With r²SCAN, we obtain for Cu2HgIn2 in P4/mbm a unit cell volume of 186.5 Å³ and a number of formula units Z of 2.